Simulation summary

Q: What does DFT (PBE) give for zinc blende CdTe (F-43m, no. 216)?
A: The volume of the conventional unit cell (Z = 4) is 286.9 Å³.

Task: estimate the hybrid DFT (HSE06) result for Ga₄SnO₈ (C2/m, no. 12).
Answer: volume of the conventional unit cell 300.6 Å³ and number of atoms in the cell 26

Task: estimate the PET-MAD-S 1.6 (machine-learned potential) result for Cs2PdH6 (Fm-3m).
Answer: volume of the conventional unit cell (36 atoms) 722.9 Å³

Q: What does vdW-DF-cx give for Pb₂ZrTiO₆ (Pmm2, no. 25)?
A: The volume of the conventional unit cell is 136.1 Å³, the number of atoms in the cell is 10 and the volume per atom is 13.61 Å³.

Task: estimate the DFT (PBEsol) result for Mg₂LaZn₂Sn₂ (R-3m, no. 166).
Answer: volume of the conventional unit cell (hexagonal axes) 468.0 Å³ and number of atoms in the cell 21

Task: estimate the DFT (r2SCAN) result for RbBiF₆ (R-3, no. 148).
Answer: volume of the conventional unit cell (hexagonal axes) 401.3 Å³ and number of atoms in the cell 24

Q: What does MACE-MPA-0 (machine-learned potential) give for TiFePt₃Ni₃ (P-4m2, no. 115)?
A: The volume of the conventional unit cell (8 atoms) is 107.6 Å³.

Task: estimate the r2SCAN+rVV10 result for NaBiTe2 (R-3m).
Answer: volume of the conventional unit cell (hexagonal axes) 387.2 Å³, number of formula units Z 3 and volume per atom 32.27 Å³

Task: estimate the DFT (r2SCAN) result for Cu₂InF₆ (C2/m, no. 12).
Answer: volume of the conventional unit cell (18 atoms) 230.4 Å³

Task: estimate the DFT (PBEsol) result for AlB2-type ScB2 (P6/mmm).
Answer: volume of the conventional unit cell 29.57 Å³ and number of atoms in the cell 3

Q: What does DFT (r2SCAN) give for Mn2P3 (C2/m)?
A: The volume of the conventional unit cell is 271.0 Å³ and the number of formula units Z is 4.

Q: What does DFT (r2SCAN) give for MgZn₃S₂Te₂ (R3m, no. 160)?
A: The volume of the conventional unit cell (hexagonal axes) is 598.7 Å³ and the number of atoms in the cell is 24.

Q: What does DFT (r2SCAN) give for Sr₄SSe₃ (Cmmm, no. 65)?
A: The volume of the conventional unit cell is 481.8 Å³ and the number of formula units Z is 2.

Task: estimate the r2SCAN+U+rVV10 result for BiTi₂O₅ (P-1, no. 2).
Answer: volume of the conventional unit cell 818.6 Å³, number of atoms in the cell 64 and volume per atom 12.79 Å³

Q: What does DFT (r2SCAN) give for Zn₂SnSiN₄ (Pc, no. 7)?
A: The volume of the conventional unit cell is 188.5 Å³ and the number of formula units Z is 2.

Q: What does DFT (PBE) give for HfSiC₂ (P6₃mc, no. 186)?
A: The volume of the conventional unit cell is 106.3 Å³ and the number of formula units Z is 2.